Calculated properties

- Mn3 Zn5 (No. 65): DFT (r2SCAN) net moment 3.70 μB/formula unit
- MnSc2S4 (C2/m): DFT (r2SCAN) magnetic moment 0.00 μB per formula unit
- Bi1 Br1 I1 Sb1 (No. 12): r²SCAN+rVV10 net moment per formula unit 0.00 μB
- Mg1 P2 Zn2 (No. 115): DFT (r2SCAN) magnetic moment per formula unit 0.00 μB